At the DFT (r2SCAN) level, CoMnZr2Si2 [P21/m, No. 11] shows a total spin moment of 0.00 μB per formula unit. At the DFT (r2SCAN) level, CuAs4Br [P-1, No. 2] shows a total spin moment of 0.00 μB per formula unit. According to DFT (r2SCAN), K2SiSe3 [C2/m] has a total spin moment of 0.00 μB per formula unit. According to DFT (r2SCAN), Rh5CrMg2B2 [P4/mbm, No. 127] has a total spin moment of 0.00 μB per formula unit. At the r²SCAN+rVV10 level, GaPt2Br7 [C2/m, No. 12] shows a total spin moment of 0.00 μB per formula unit. According to r²SCAN+rVV10, ZrNaCs2Cl6 [Fm-3m, No. 225] has a total spin moment of 1.0 μB per formula unit. According to DFT (r2SCAN), Ga5Pd2Sc5 [Immm, No. 71] has a total spin moment of 0.00 μB per formula unit. According to DFT (r2SCAN), HfSbTe [Immm, No. 71] has a total spin moment of 0.00 μB per formula unit. According to RPBE, ReK2I6 [Fm-3m, No. 225] (remark: other calculations of this phase find no net moment) has a total spin moment of 3.00 μB per formula unit. At the r²SCAN+U level, IrMnO4 [Cmmm, No. 65] shows a total spin moment of 2.13 μB per formula unit. At the DFT-PBEsol level, Cu2MnRb2Te4 [C2/m, No. 12] shows a total spin moment of 3.47 μB per formula unit. According to PBE+U, CrInTl2F6 [Fm-3m, No. 225] has a total spin moment of 0.00 μB per formula unit. According to DFT (r2SCAN), Cu4YSi2 [Cmmm, No. 65] has a total spin moment of 0.00 μB per formula unit. According to DFT (r2SCAN), Ir2BaP2 [P3121, No. 152] has a total spin moment of 0.00 μB per formula unit. At the r²SCAN+rVV10 level, AuP [Imma, No. 74] shows a total spin moment of 0.00 μB per formula unit. At the DFT (r2SCAN) level, TaCsO3 [Pm-3m, No. 221] shows a total spin moment of 0.00 μB per formula unit. According to DFT-PBE, In4Pt4La3 [Immm, No. 71] has a total spin moment of 0.00 μB per formula unit. According to r²SCAN+U, Ca2Co2B2P4O16(OH)2·4H2O [P-1, No. 2] has a total spin moment of 3.00 μB per formula unit. At the DFT (r2SCAN) level, Ta6Fe7 [R-3m] shows a total spin moment of 0.00 μB per formula unit. At the DFT-PBEsol level, Rh4Co [I4/m, No. 87] (remark: another spin order may be lower) shows a total spin moment of 1.97 μB per formula unit. At the DFT (r2SCAN) level, Co2MgO4 [P4122, No. 91] shows a total spin moment of 0.00 μB per formula unit. At the r²SCAN+rVV10 level, TlI [P63/mmc, No. 194] shows a total spin moment of 0.00 μB per formula unit. According to DFT (r2SCAN), Zr2OsPd2Cd2 [I4/mmm] has a total spin moment of 0.00 μB per formula unit. According to DFT-PBEsol, double perovskite OsCdBa2O6 (remark: another spin order may be lower) has a total spin moment of 2.00 μB per formula unit.